Calculated properties

1. Zr5Co2Ge (I4/mcm, no. 140): r2SCAN electrons per atom (filled shells, Zr 4d) 3.1, band centre from the Fermi level (filled shells, Zr 4d) -1.88 eV, electrons per atom (filled shells, Co 3d) 7.9, band centre from the Fermi level (filled shells, Co 3d) -1.96 eV, electrons per atom (filled shells, Ge 4s) 1.4, band centre from the Fermi level (filled shells, Ge 4s) -8.98 eV
2. SrIrP (P213, no. 198): r2SCAN electrons per atom (filled shells, Ir 5d) 8.3, band centre from the Fermi level (filled shells, Ir 5d) -2.82 eV, electrons per atom (filled shells, P 3p) 3.9, band centre from the Fermi level (filled shells, P 3p) -4.24 eV
3. Zr4MoPd3 (P4/mmm, no. 123): r2SCAN electrons per atom (filled shells, Zr 4d) 2.9, band centre from the Fermi level (filled shells, Zr 4d) -2.23 eV, electrons per atom (filled shells, Mo 4d) 5.4, band centre from the Fermi level (filled shells, Mo 4d) -1.62 eV, electrons per atom (filled shells, Pd 4d) 9.2, band centre from the Fermi level (filled shells, Pd 4d) -3.81 eV
4. Mg3NiAl3Ge2 (P-62m, no. 189): r2SCAN electrons per atom (filled shells, Ni 3d) 9.0, band centre from the Fermi level (filled shells, Ni 3d) -2.25 eV, electrons per atom (filled shells, Al 3p) 2.5, band centre from the Fermi level (filled shells, Al 3p) -3.90 eV, electrons per atom (filled shells, Ge 4s) 1.5, band centre from the Fermi level (filled shells, Ge 4s) -8.68 eV
5. TlGdTe2 (R-3m): r2SCAN+rVV10 electrons per atom (filled shells, Te 5s) 1.7, band centre from the valence band top (filled shells, Te 5s) -11.10 eV, electrons per atom (filled shells, Te 5p) 4.5, band centre from the valence band top (filled shells, Te 5p) -2.57 eV
6. Hf3Co8Zn (R3m): r2SCAN electrons per atom (filled shells, Hf 5d) 3.3, band centre from the Fermi level (filled shells, Hf 5d) -2.82 eV, electrons per atom (filled shells, Co 3d) 7.8, band centre from the Fermi level (filled shells, Co 3d) -2.54 eV, electrons per atom (filled shells, Zn 3d) 9.9, band centre from the Fermi level (filled shells, Zn 3d) -7.45 eV
7. Mg2CoRhAs2 (Ibam, no. 72): r2SCAN electrons per atom (filled shells, Co 3d) 7.9, band centre from the Fermi level (filled shells, Co 3d) -2.11 eV, electrons per atom (filled shells, Rh 4d) 8.5, band centre from the Fermi level (filled shells, Rh 4d) -2.84 eV, electrons per atom (filled shells, As 4s) 1.7, band centre from the Fermi level (filled shells, As 4s) -11.99 eV
8. Zr2O(AsO4)2 (Cmce, no. 64): r2SCAN electrons per atom (filled shells, Zr 4d) 1.7, band centre from the valence band top (filled shells, Zr 4d) -3.01 eV, electrons per atom (filled shells, As 4s) 0.5, band centre from the valence band top (filled shells, As 4s) -8.37 eV, electrons per atom (filled shells, As 4p) 1.1, band centre from the valence band top (filled shells, As 4p) -4.67 eV
9. LaCuPO (P4/nmm, no. 129): r2SCAN electrons per atom (filled shells, P 3p) 4.0, band centre from the Fermi level (filled shells, P 3p) -3.06 eV, electrons per atom (filled shells, O 2p) 4.7, band centre from the Fermi level (filled shells, O 2p) -3.41 eV
10. monazite TbPO4: r2SCAN electrons per atom (filled shells, Tb 5d) 1.1, band centre from the valence band top (filled shells, Tb 5d) -3.40 eV, electrons per atom (filled shells, P 3p) 1.0, band centre from the valence band top (filled shells, P 3p) -5.03 eV, electrons per atom (filled shells, O 2p) 5.0, band centre from the valence band top (filled shells, O 2p) -2.68 eV
11. VFeSb (F-43m, no. 216): r2SCAN electrons per atom (filled shells, V 3d) 3.9, band centre from the Fermi level (filled shells, V 3d) -2.02 eV, electrons per atom (filled shells, Fe 3d) 7.0, band centre from the Fermi level (filled shells, Fe 3d) -2.30 eV, electrons per atom (filled shells, Sb 5s) 1.5, band centre from the Fermi level (filled shells, Sb 5s) -10.51 eV
12. C11H11NO4 (P-1, no. 2): r2SCAN+rVV10 electrons per atom (filled shells, C 2p) 2.6, band centre from the valence band top (filled shells, C 2p) -5.26 eV, electrons per atom (filled shells, H 1s) 0.6, band centre from the valence band top (filled shells, H 1s) -6.20 eV, electrons per atom (filled shells, O 2p) 4.8, band centre from the valence band top (filled shells, O 2p) -3.68 eV
13. ScNi2Ge (Cmcm): r2SCAN electrons per atom (filled shells, Sc 3d) 1.9, band centre from the Fermi level (filled shells, Sc 3d) -2.16 eV, electrons per atom (filled shells, Ni 3d) 8.9, band centre from the Fermi level (filled shells, Ni 3d) -2.02 eV, electrons per atom (filled shells, Ge 4s) 1.5, band centre from the Fermi level (filled shells, Ge 4s) -9.53 eV
14. Ti2C (Pnma): r2SCAN electrons per atom (filled shells, Ti 3d) 2.8, band centre from the Fermi level (filled shells, Ti 3d) -1.93 eV, electrons per atom (filled shells, C 2p) 3.4, band centre from the Fermi level (filled shells, C 2p) -3.45 eV
15. Ta2Ni4Zn3 (P-3m1): r2SCAN electrons per atom (filled shells, Ta 5d) 4.4, band centre from the Fermi level (filled shells, Ta 5d) -3.03 eV, electrons per atom (filled shells, Ni 3d) 8.9, band centre from the Fermi level (filled shells, Ni 3d) -2.34 eV, electrons per atom (filled shells, Zn 3d) 9.9, band centre from the Fermi level (filled shells, Zn 3d) -7.57 eV
16. Ba2Ge3 (Imm2, no. 44): r2SCAN electrons per atom (filled shells, Ba 5p) 6.0, band centre from the Fermi level (filled shells, Ba 5p) -14.03 eV, electrons per atom (filled shells, Ge 4s) 1.5, band centre from the Fermi level (filled shells, Ge 4s) -8.35 eV, electrons per atom (filled shells, Ge 4p) 3.3, band centre from the Fermi level (filled shells, Ge 4p) -2.43 eV
17. Zr4Ag3Au (P4mm): r2SCAN electrons per atom (filled shells, Zr 4d) 3.1, band centre from the Fermi level (filled shells, Zr 4d) -1.67 eV, electrons per atom (filled shells, Ag 4d) 9.7, band centre from the Fermi level (filled shells, Ag 4d) -5.39 eV, electrons per atom (filled shells, Au 5d) 9.6, band centre from the Fermi level (filled shells, Au 5d) -5.17 eV
18. Ba2Ag4Zn3Sn (P-4m2, no. 115): r2SCAN electrons per atom (filled shells, Sn 5s) 1.7, band centre from the Fermi level (filled shells, Sn 5s) -7.21 eV, electrons per atom (filled shells, Sn 5p) 3.6, band centre from the Fermi level (filled shells, Sn 5p) -2.30 eV
19. K2SnO3 (Pnma, no. 62): r2SCAN electrons per atom (filled shells, O 2p) 5.1, band centre from the valence band top (filled shells, O 2p) -1.37 eV
20. TlPbFeBr5 (C2/c, no. 15): r2SCAN+U+rVV10 electrons per atom (filled shells, Tl 6s) 2.0, band centre from the valence band top (filled shells, Tl 6s) -3.71 eV, electrons per atom (filled shells, Tl 6p) 0.8, electrons per atom (filled shells, Pb 6s) 2.0, band centre from the valence band top (filled shells, Pb 6s) -6.63 eV, electrons per atom (filled shells, Pb 6p) 1.4
21. LaPdAu4 (P-6m2, no. 187): r2SCAN electrons per atom (filled shells, La 5d) 2.0, band centre from the Fermi level (filled shells, La 5d) -3.29 eV, electrons per atom (filled shells, La 4f) 0.2, band centre from the Fermi level (filled shells, La 4f) -2.68 eV, electrons per atom (filled shells, Pd 4d) 9.4, band centre from the Fermi level (filled shells, Pd 4d) -2.80 eV
22. LiGd2OsO6 (P21/c, no. 14): r2SCAN electrons per atom (filled shells, O 2p) 4.9, band centre from the valence band top (filled shells, O 2p) -3.51 eV
23. AgAuSn6 (R-3, no. 148): r2SCAN electrons per atom (filled shells, Sn 5p) 2.4, band centre from the Fermi level (filled shells, Sn 5p) -3.15 eV
24. Ca2MgF6 (P42/mnm, no. 136): r2SCAN electrons per atom (filled shells, F 2p) 5.8, band centre from the valence band top (filled shells, F 2p) -1.14 eV